compound	space group	theory	binding energy of the lowest direct exciton [eV]
C<sub>4</sub>H<sub>9</sub>NO<sub>4</sub>Te	No. 7	HSE06+BSE	2.080